{"compound": "NaNpH2Cl8", "space_group": "P-1", "method": "r2SCAN+rVV10", "hole effective density of states (Nv) at room temperature [cm⁻³]": 4.5e+20, "splitting between the top valence band and the next same-spin band [eV]": 0.29, "magnitude of the VBM offset between spin channels [eV]": 0.86}
{"compound": "Ca2LaYZn2", "space_group": "Pm", "method": "r²SCAN", "mass density [g/cm3]": 4.106, "mean nearest-neighbour distance [Å]": 3.113, "La–neighbour distance averaged over the 4 closest atoms [Å]": 3.124, "Y–neighbour distance averaged over the 4 closest atoms [Å]": 3.080}
{"compound": "non-crystalline O-Te (33.3 at.% Te, balance O)", "system": "point defect Cl_{O}, site average", "method": "HSE", "remark": "this method missed its lab check; a learned potential made the glass", "E_vert(0→+1) referenced to the valence band maximum [eV]": 0.67, "0 → +1 charge transition level below the conduction band bottom, atoms fixed in the relaxed structure of charge state 0 [eV]": 3.23, "E_vert(0→-1) referenced to the valence band maximum [eV]": 3.19, "0 → -1 charge transition level below the conduction band bottom, atoms fixed in the relaxed structure of charge state 0 [eV]": 0.71}
{"compound": "ScAsO4", "space_group": "Cmcm", "method": "r²SCAN", "⟨q_Bader⟩(Sc) [e]": 2.19, "⟨q_Bader⟩(As) [e]": 2.87, "⟨q_Bader⟩(O) [e]": -1.26}
{"compound": "Ba2AtBr3", "space_group": "P-4m2", "method": "r2SCAN+rVV10", "energy above the hull (EAH) [meV per atom]": 89, "mass density [g/cm3]": 4.90, "energy of formation including the spin-orbit interaction [eV atom⁻¹]": -2.267}
{"compound": "RbLiS", "space_group": "P4/nmm", "method": "derived from AFQMC on cohesion (with the RPA's size correction)", "correlation contribution to E_coh [eV atom⁻¹]": 1.11}
{"compound": "CuNiS2", "space_group": "Pmn21", "method": "r²SCAN", "average Bader volume of Cu [Å3]": 12.4, "average Bader volume of Ni [Å3]": 10.3, "average Bader volume of S [Å3]": 19.0}
{"compound": "RhInSn", "space_group": "I4/mmm", "method": "r²SCAN", "worst-axis ρ0λ [×10⁻¹⁶ Ω m²]": 19.2}
{"compound": "CuV2Se4", "space_group": "Fd-3m", "method": "r²SCAN", "perceptual lightness L*": 61, "CIE a*": -3, "b*": -6, "CIELAB chroma C*": 6}
{"compound": "BaRh", "space_group": "Pnma", "method": "r²SCAN", "plasma frequency [eV]": 1.78, "rms electron group velocity at EF [×10⁵ m/s]": 2.90, "bulk resistivity × electron mean free path [×10⁻¹⁶ Ω m²]": 51.7, "lowest plasma frequency ωp [eV]": 0.71, "largest principal value of ωp [eV]": 2.84, "ρλ along the most favorable axis [×10⁻¹⁶ Ω m²]": 21.8}
{"compound": "NbRhGe", "space_group": "P-6m2", "method": "r²SCAN", "density of states at the Fermi level [per eV per atom]": 0.28}
{"compound": "RbAg2ReBr8", "space_group": "P-1", "method": "r2SCAN+rVV10", "EFG Vzz (Rb) [×10²¹ V/m²]": -3.32, "EFG asymmetry (Rb)": 0.36, "abs(CQ) for Rb [MHz]": 10.7, "highest Rb NQR frequency [MHz]": 5.48, "EFG Vzz (Ag) [×10²¹ V/m²]": -3.64, "EFG asymmetry (Ag)": 0.06}
{"compound": "NaMgPO4 (sodium magnesium orthophosphate)", "space_group": "Pnma", "method": "r²SCAN", "hole effective mass along [010] [m_0]": 2.6, "mh* (∥ a) [m_0]": 30}
{"compound": "Ir (111) deposited on ZnO (11−20)", "method": "r2SCAN+rVV10", "metal–substrate distance [Å]": 2.13}
{"compound": "CrVO4-type titanium(III) orthophosphate", "method": "r2SCAN+U", "largest sphere-integrated spin magnetic moment [μ_B]": 0.70, "E(best non-AM order) − E(best AM order) [meV per magnetic atom]": -0.5}
{"compound": "SrBi3", "space_group": "Pm-3m", "method": "r2SCAN+rVV10", "upper limit of the phonon spectrum [cm⁻¹]": 120, "DOS-weighted average phonon frequency ωav [cm⁻¹]": 63, "Debye temperature from the mean phonon frequency [K]": 121, "maximum phonon gap [cm⁻¹]": 11, "zero-point energy (ZPE) [meV per atom]": 11.8, "specific heat at constant volume at 298 K [J/g·K]": 0.138}